In2Ni12VNb (I4/mmm, No. 139) was studied in PET-OMat-S (machine-learned potential), where its cell volume equals 395.5 Å³, its number of formula units Z equals 2 and its volume per atom equals 12.36 Å³.